Computed values

c-BN (110) covered by Pt₂Si by r2SCAN meta-GGA => interface energy 3.75 J/m²
RhSi on AlGaN2(10-10) by r2SCAN meta-GGA => interface energy 1.73 J/m²
Ge (111) covered by TiRu by r2SCAN meta-GGA => interface energy 1.13 J/m²
Ga₂AsP (001) covered by MoSi₂ by r2SCAN meta-GGA => interface energy 1.85 J/m²
InAlP₂ (110) covered by Eu by r2SCAN meta-GGA => interface energy -2.08 J/m²
SiGe (110) covered by Nb₃Pb by r2SCAN meta-GGA => interface energy 0.39 J/m²
CdSe (0001̄) covered by Na by r2SCAN meta-GGA => interface energy -2.70 J/m²
β-Ga₂O₃ (001) covered by NiSb₂ by r2SCAN meta-GGA => interface energy 1.74 J/m²
diamond (110) covered by TiPt₈ by r2SCAN meta-GGA => interface energy 3.79 J/m²
Ga₂AsP (001) covered by TiPt₃ by r2SCAN meta-GGA => interface energy 0.59 J/m²
PdAs2 on ZnO(10-10) by r2SCAN meta-GGA => interface energy 1.36 J/m²
BeTe (001) covered by Sc₃RuC₄ by r2SCAN meta-GGA => interface energy 0.08 J/m²
PtSi on ZnSe(110) by r2SCAN meta-GGA => interface energy 1.10 J/m²
CdZnTe₂ (001) covered by Tl by r2SCAN meta-GGA => interface energy 0.13 J/m²
O-terminated diamond (100) covered by Ta₅Sb₄ by r2SCAN meta-GGA => interface energy -1.81 J/m²
GaN (0001̄) covered by Pt₅Ga₃ by r2SCAN meta-GGA => interface energy 1.12 J/m²